First-principles data

crystal & space group & system & theory & net magnetic moment μ [μB per atom] & measured \\
\hline
B$_{12}$Mg & Fm-3m, no. 225 & - & r2SCAN+rVV10 & 0.00 & - \\
Fe$_5$O$_8$Zn & I-4m2, no. 119 & - & r2SCAN+U & 1.14 & Zn0.5Fe2.5O4 (alloy, spinel, Fd-3m): saturation moment per atom = 0.829 μB \\
Mn$_3$NbNi$_5$ & R3, no. 146 & - & r2SCAN & 0.00 & - \\
Ag$_2$F$_8$KPt & P-1, no. 2 & - & r2SCAN & 0.00 & - \\
CoNiTi$_2$ & Amm2, no. 38 & - & r2SCAN & 0.00 & - \\
C$_{12}$H$_7$CeN$_2$O$_7$ & Cc, no. 9 & - & r2SCAN+rVV10 & 0.03 & - \\
NiTe$_2$V & P-3m1, no. 164 & - & r2SCAN+rVV10 & 0.00 & - \\
MnNi$_7$ & Fm-3m, no. 225 & -2.25% biaxial strain in the (001) plane & LDA & 0.90 & - \\
ZnMn2SnO6 & R3 & - & r2SCAN+U & 0.80 & - \\
NaBa2BrO6 & Fm-3m & - & r2SCAN & 0.00 & - \\
Co$_3$Ge$_5$Y$_2$ & Ibam, no. 72 & - & r2SCAN & 0.09 & - \\
O$_5$PV & Cc, no. 9 & - & r2SCAN & 0.00 & - \\
Cs3SnCl6 & P21/c & - & r2SCAN+rVV10 & 0.00 & - \\
Ag$_2$O$_4$P & P-1, no. 2 & - & r2SCAN & 0.00 & - \\
C$_2$Ga$_2$TaV$_3$ & P3m1, no. 156 & - & r2SCAN & 0.03 & - \\
GeIn$_2$MgN$_4$ & I-4, no. 82 & - & r2SCAN & 0.00 & - \\